Computed values

| Crystal | Symmetry | Functional | Result |
|---|---|---|---|
| TaO<sub>5</sub>P | Pnma, no. 62 | hybrid DFT (HSE06) | cell volume 407.7 Å³; number of formula units Z 4 |
| ZnTe | P6<sub>3</sub>mc, no. 186 | RPBE | unit cell volume 245.0 Å³; number of atoms in the cell 8 |